HSE06 run on MgB2O(OH)6 [P4_2/n, No. 86] finished: theoretical band-gap energy = 7.60 eV
HSE06 run on Li3PaO4 (lithium protactinium oxide) [I4/mmm, No. 139] finished: theoretical band-gap energy = 5.01 eV
HSE06 run on Cs4PoO5 [I4, No. 79] finished: theoretical band-gap energy = 2.74 eV
HSE06 run on Gd3CmZr4O14 [R-3m] finished: theoretical band-gap energy = 4.17 eV